Within DFT-r2SCAN, TcPt2 [I4/mmm, tetragonal] is found to have a unit cell volume (6 atoms) of 88.86 Å³.
Within r²SCAN+rVV10, InBi [F-43m, cubic] is found to have a cell volume (Z = 4) of 302.7 Å³.